Computed values

FeBiO3 [Pcca, #54] by r2SCAN+rVV10 → density 7.42 g/cm³, cohesive energy 4.73 eV/atom [lab value: FeBiO3 (perovskite, R3c): density 8.331 g/cm³ (from unit-cell volume)]